First-principles data

- CsIn₃Ga₂O₈ in R-3m, rhombohedral: DFT-r2SCAN cell volume (hexagonal axes, 42 atoms) 545.6 Å³
- Li₂ZnGeTe₄ in I-4, tetragonal: DFT-r2SCAN unit-cell volume (Z = 2) 479.7 Å³, volume per atom 29.98 Å³